Task: estimate the r2SCAN result for Li2UZr2S6 (C2/m).
Answer: D(E_F) with spin-orbit interaction 0.35 per eV per atom

Task: estimate the r2SCAN result for YHfAu6 (Pmm2).
Answer: D(E_F) with spin-orbit interaction 0.34 per eV per atom

Task: estimate the r2SCAN result for CoSn3 (P21/m).
Answer: D(E_F) with spin-orbit interaction 0.37 per eV per atom

Q: What does r2SCAN give for Ca2IrPtSn4 (Amm2)?
A: The D(E_F) with spin-orbit interaction is 0.33 per eV per atom.

Task: estimate the r2SCAN+rVV10 result for YSnSe (P4/nmm).
Answer: D(E_F) with spin-orbit interaction 0.37 per eV per atom

Q: What does r2SCAN give for PdPt3Ga (Cmcm)?
A: The D(E_F) with spin-orbit interaction is 0.68 per eV per atom.

Task: estimate the r2SCAN result for Ca2AuGa5 (Cmcm).
Answer: D(E_F) with spin-orbit interaction 0.33 per eV per atom

Task: estimate the r2SCAN result for CoPt3 (Imm2).
Answer: D(E_F) with spin-orbit interaction 1.03 per eV per atom and spin-orbit-corrected cohesive energy E_coh 5.04 eV/atom

Q: What does r2SCAN+rVV10 give for Ba2InGeTe5 (Cmc21)?
A: The D(E_F) with spin-orbit interaction is 0.35 per eV per atom.

Task: estimate the r2SCAN result for Ni3PdPt (C2/m).
Answer: D(E_F) with spin-orbit interaction 0.94 per eV per atom

Task: estimate the r2SCAN result for ordered Hf0.5Zr0.5Co (Cmcm).
Answer: D(E_F) with spin-orbit interaction 0.45 per eV per atom and spin-orbit-corrected cohesive energy E_coh 5.59 eV/atom

Q: What does r2SCAN give for CaPtAu (Imma)?
A: The D(E_F) with spin-orbit interaction is 0.28 per eV per atom.

Q: What does r2SCAN give for Fe2MnSb (Fm-3m)?
A: The D(E_F) with spin-orbit interaction is 0.67 per eV per atom.

Q: What does r2SCAN+rVV10 give for TaS3 (P21/m)?
A: The D(E_F) with spin-orbit interaction is 0.23 per eV per atom and the spin-orbit-corrected cohesive energy E_coh is 5.18 eV/atom.